Lu5Ir2 (0 0 1) surface (space group C2/c, #15), 10.4 Å slab by HISS -> computed band gap 0.00 eV
Ba2ScRuO6 (space group Fm-3m), at 600 K by r²SCAN -> frequency below which heat is carried (50%) 59 cm-1, frequency below which heat is carried (90%) 240 cm-1
LuSiO (space group R-3m), +3.38% shear strain between [11-20] and [1-100] by r²SCAN-L -> computed band gap 0.77 eV
Zr2N2Se (space group P63/mmc, #194), (0001)-plane biaxial strain: +1%, cell clamped out of plane by GGA-PBEsol -> lowest optical phonon at the zone centre (negative if imaginary) 71.28 cm⁻¹
CaMg4Ga2 (space group P42/mnm) by r²SCAN -> width of hyperbolic range 0.00 eV, mean interband ε2 from 800 to 2500 nm 53
HfTa6Sn6 (space group P6/mmm, #191) by r²SCAN -> shear modulus 85.7 GPa, Young's modulus 211 GPa, Poisson ratio 0.23, density 12.2 g/cm³, hydrostatic bulk modulus 128 GPa, universal anisotropy index 0.13
LuNiO3 (space group Pnma) by Meep, on r²SCAN with the gap of HSE06 -> wire-grid extinction ratio at 365 nm 12.4 dB, wire-grid transmittance at 365 nm 62 %
NaAuO2 (space group C2/m, #12) by HSE -> computed band gap 2.99 eV
HgCdO2 (space group R-3m) by r²SCAN -> density 8.72 g/cm³
MnTi2S6 (space group P-3m1, #164) by r²SCAN+rVV10 -> electron density of states mass 2.4 m_e, effective density of conduction states at 300 K 9.2e+19 per cm³, distance to the next conduction band of its spin 0.10 eV, distance to the conduction bottom of the other spin 0.00 eV, hole mass 0.48 m_e, hole density of states mass 1.6 m_e
MgPdPt2 (space group P4/mmm, #123) by r²SCAN -> field gradient Vzz (Mg) -0.35 ×10²¹ V/m², field gradient's asymmetry (Mg) 0.00, quadrupole coupling size (Mg) 1.70 MHz, highest NQR line (Mg) 0.510 MHz, field gradient Vzz (Pd) -3.29 ×10²¹ V/m², field gradient's asymmetry (Pd) 0.00
conichalcite CaCu(AsO4)(OH), at a temperature of 600 K by r²SCAN -> lattice thermal conductivity (a) 2.1 W/(m K), lattice thermal conductivity (b) 1.9 W/(m K), lattice thermal conductivity (c) 1.3 W/(m K)
YIrGa6 (space group P4/mmm) by r²SCAN -> states at Fermi level with spin-orbit coupling 0.30 per eV per atom
NiP2S6 (space group C2, #5), at a temperature of 600 K by r²SCAN+rVV10 -> lattice thermal conductivity (a) 5.7 W/(m K), lattice thermal conductivity (b) 5.3 W/(m K), lattice thermal conductivity (c) 1.6 W/(m K)
C15H14Cl2FNO3 (space group P-1, #2) by r²SCAN+rVV10 -> electron density of states mass 10 m_e, effective density of conduction states at 300 K 8e+20 per cm³, distance to the next conduction band 0.00 eV, hole mass 14 m_e, hole density of states mass 8.7 m_e, effective density of valence states at 300 K 6.5e+20 per cm³
AgSnO(AsO4) (space group C2/c, #15), molybdenum substituting for arsenic by r²SCAN with HSE06 band edges (remark: further charges may be stable) -> zero phonon line (hole capture at charge 0) 2.00 eV, relaxation energy (hole capture at charge 0) 0.69 eV, mean phonon energy (hole capture at charge 0) 82 meV, lower bound on the Huang Rhys factor (hole capture at charge 0) 8.4, classical barrier to nonradiative capture (hole capture at charge 0) 0.63 eV, emission peak if radiative (hole capture at charge 0) 1.32 eV
Hf4FeCo2 (space group R-3m, #166) by r²SCAN -> formation energy -0.15 eV/atom
HfPdCuZn (space group F-43m, #216) by r²SCAN -> colour CIELAB (L*) 69, colour CIELAB (a*) 20, colour CIELAB (b*) 7, colour CIELAB (C*) 21
Ti5Cr (space group P-62m, #189) by PBEsol+DMFT -> largest lasting moment of a d shell in the paramagnet 2.576 μB, largest instantaneous moment of a d shell 3.170 μB
Ca3NiCl8 (space group R-3m, #166) by HSE -> computed band gap 4.46 eV
HfZrRu2P2 (space group P-4m2) by HSE -> volume 17.3 Å³/atom
Tl2NbO3F (space group I4mm, #107), uniaxial strain ∥ [100]: -1.5%, transverse dimensions constant by SCAN+rVV10 -> computed smallest direct gap 3.009 eV
Ba3CaPd2 (space group C2/m, #12) by r²SCAN+rVV10 -> exfoliation energy 34.4 meV/Å², exfoliation energy 200 meV/atom, layer states at Fermi level 0.87 per eV per atom, layer work function 2.29 eV, layer net moment 0.19 μB per formula unit
BiIrTe (space group P21/c, #14) by r²SCAN+rVV10 -> mean Bader basin volume (Bi) 25.0 Å³, mean Bader basin volume (Ir) 21.8 Å³, mean Bader basin volume (Te) 26.1 Å³